Calculations on Ni2MoWGe4Si4 [C222] with vdW-DF3-opt2 yield a cell volume V of 339.0 Å³, a number of formula units Z of 2 and a volume per atom of 14.12 Å³.
With DFT-PBE, we obtain for YLuGa2O6 [I-42m] a unit cell volume (20 atoms) of 222.4 Å³ and a volume per atom of 11.12 Å³.
Calculations on Sr2UCdO6 [Fm-3m] with SCAN+rVV10 yield a unit-cell volume (40 atoms) of 615.3 Å³.
With DFT-PBEsol, we obtain for Cd2HgS3 [I-4m2] a unit cell volume (Z = 2) of 299.3 Å³.
With DFT-r2SCAN, we obtain for SrInAgSSe2 [Cmcm] a unit-cell volume of 575.9 Å³ and a number of formula units Z of 4.
Calculations on PrNHCl [P63mc] with DFT-r2SCAN yield a unit-cell volume of 144.6 Å³ and a number of atoms in the cell of 8.
With DFT (LDA), we obtain for K2TaNbO6 [R-3m] a cell volume V (hexagonal axes) of 744.9 Å³ and a number of formula units Z of 6.
With DFT-PBEsol, we obtain for MgZnO2 [P3m1] a unit cell volume of 47.33 Å³ and a number of formula units Z of 1.
Calculations on scheelite-type BaMoO4 with WC yield a unit cell volume (24 atoms) of 392.1 Å³.
With PET-MAD-S 1.6+D3(BJ) (machine-learned potential), we obtain for ZnGeS3 [R-3] a cell volume (hexagonal axes, 30 atoms) of 563.6 Å³ and a volume per atom of 18.79 Å³.
Calculations on InSbTe2 [R3m] with PET-OMat-S (machine-learned potential) yield a volume of the unit cell (hexagonal axes) of 405.6 Å³ and a number of atoms in the cell of 12.
Calculations on Ca4MnN4 [Pnma] with DFT-r2SCAN yield a cell volume of 585.4 Å³ and a number of formula units Z of 4.
With SG4, we obtain for ZrTiO4 [I-4m2] a unit-cell volume (12 atoms) of 153.3 Å³ and a volume per atom of 12.77 Å³.
With DFT-PBE, we obtain for Mg2V4H13 [P2/m] a unit cell volume (Z = 1) of 121.4 Å³ and a volume per atom of 6.390 Å³.
With DFT-PBEsol, we obtain for Ga4As3P [P-43m] a unit cell volume of 176.1 Å³ and a number of formula units Z of 1.
Calculations on Zr2GeSiO8 [Imm2] with DFT-PBE yield a cell volume V of 264.6 Å³, a number of formula units Z of 2 and a volume per atom of 11.03 Å³.
With GAM, we obtain for BaIn2 [P6/mmm] (remark: doubtful: it relaxed to a cell whose proportions differ from the given one's by over 8%) a conventional cell volume (Z = 1) of 105.2 Å³.
Calculations on NaPrP2S6 [P21/c] with DFT-r2SCAN yield a conventional cell volume of 914.4 Å³ and a number of atoms in the cell of 40.
Calculations on Ni8Si2As [C2/m] with r2SCAN+rVV10 yield a unit cell volume (Z = 2) of 241.8 Å³.
Calculations on BaSrCrO4 [P21/m] with DFT-r2SCAN yield a conventional cell volume (14 atoms) of 236.9 Å³.
Calculations on LaPtSb [P3m1] with rev-vdW-DF2 yield a unit-cell volume of 75.79 Å³, a number of atoms in the cell of 3 and a volume per atom of 25.26 Å³.
Calculations on ZnAs [F-43m] with r2SCAN+rVV10 yield a unit cell volume of 174.0 Å³ and a number of atoms in the cell of 8.
Calculations on YRuAl [Cmcm] with DFT-r2SCAN yield a volume of the unit cell (24 atoms) of 439.7 Å³ and a volume per atom of 18.32 Å³.
Calculations on NiHf11O24 [P2] with DFT-r2SCAN yield a unit cell volume (36 atoms) of 428.0 Å³ and a volume per atom of 11.89 Å³.
Calculations on Fe5CoAl6 [P2/m] with DFT-r2SCAN yield a volume of the conventional unit cell (Z = 1) of 148.0 Å³.
Calculations on SrPdPt2O6 [Cmmm] with DFT-r2SCAN yield a volume of the unit cell of 246.2 Å³ and a number of formula units Z of 2.
Calculations on KAu2 [P6/mmm] with PBE+D3 yield a conventional cell volume (3 atoms) of 80.82 Å³.
Calculations on Mg14AlGa [Amm2] with CHGNet 0.3.0 (machine-learned potential) yield a cell volume V of 702.6 Å³ and a number of formula units Z of 2.
With HSE06+D3, we obtain for MgGa2Se4 [I-42m] a unit cell volume of 336.6 Å³ and a number of formula units Z of 2.
Calculations on TlNO2 [P31] with DFT-PBEsol yield a unit cell volume of 224.5 Å³, a number of atoms in the cell of 12 and a volume per atom of 18.71 Å³.
With DFT-PBEsol, we obtain for Zn2PS4 [I-42m] a unit cell volume (14 atoms) of 276.2 Å³.
With optB88-vdW, we obtain for PbSnO2 [P4mm] a unit-cell volume of 82.30 Å³, a number of atoms in the cell of 4 and a volume per atom of 20.57 Å³.